Simulation summary

* Cs4I3Cl (Im-3m): DFT-PBE volume 45 Å³/atom
* LiSi2N3 (Cmc2_1, orthorhombic): a fit to the RPA's screening (on r²SCAN's bands) inverse range of the screening 1.42 Å⁻¹
* Li2AuTl (F-43m, cubic): DFT-PBE energy of formation -0.4 eV/atom
* KCoFe3O7 (P3, trigonal): DFT-r2SCAN magnetisation μ0M in r2SCAN 0.00 T